Simulation summary

At the r²SCAN level, BaSrCaPd₃O₆ (space group Fmmm, orthorhombic) (nonmagnetic calculation) shows a G of 24.8 GPa and a Young's modulus (Y) of 67.9 GPa.

According to r²SCAN, MgGa₂SiN₄ (space group Pmn2₁, orthorhombic) has a calculated direct band gap of 3.69 eV.